[DFT (PBEsol)] ZrHfAlC (space group P-3m1): cell volume V = 133.1 Å³, number of formula units Z = 2, volume per atom = 16.64 Å³
[r2SCAN+SOC] In2Al4N3P3 (space group P3m1, #156): cell volume V = 203.1 Å³, number of formula units Z = 1, volume per atom = 16.92 Å³
[r2SCAN+rVV10] C3H5N5O3Zn (space group Cc, #9): cell volume V (Z = 4) = 638.5 Å³
[r2SCAN meta-GGA] LaAlNpO6 (space group P-31c, #163): cell volume V = 249.5 Å³, number of atoms in the cell = 18
[RPBE] ZnSO4·7H2O (space group P212121): cell volume V (108 atoms) = 1086 Å³
[r2SCAN meta-GGA] Ca2PdCuP2 (space group P-6m2, #187): cell volume V = 115.1 Å³, number of formula units Z = 1
[PET-MAD-S 1.6 (machine-learned potential)] Nb8C3N5 (space group Pmmm): cell volume V (Z = 1) = 177.1 Å³
[r2SCAN meta-GGA] LiMo4N5 (space group R3m): cell volume V (hexagonal axes, 30 atoms) = 294.9 Å³
[r2SCAN+rVV10] La4Ga2AsN5 (space group C2/c): cell volume V (48 atoms) = 860.2 Å³
[r2SCAN+D4] GeBr2Cl2 (space group F-43m, #216): cell volume V (Z = 8) = 1353 Å³, volume per atom = 33.83 Å³
[PET-MAD-S 1.6 (machine-learned potential)] WSiC2 (space group P3m1, #156): cell volume V = 91.36 Å³, number of formula units Z = 2, volume per atom = 11.42 Å³
[r2SCAN+rVV10] RbMo2Br4Cl3 (space group C2, #5): cell volume V (Z = 2) = 568.2 Å³